Calculated properties

[DFT (r2SCAN)] Y6GeSe3S2 in C2/m: band centre from the Fermi level (filled shells, Se 4p) = -4.91 eV, electrons per atom (filled shells, S 3p) = 4.6, band centre from the Fermi level (filled shells, S 3p) = -5.52 eV
[DFT (r2SCAN)] ZrTa(PO4)3 in R3c: shear modulus = 41.4 GPa, Young's modulus = 109 GPa, Poisson ratio = 0.31, density = 3.67 g/cm³, hydrostatic bulk modulus = 75.8 GPa, universal anisotropy index = 2.8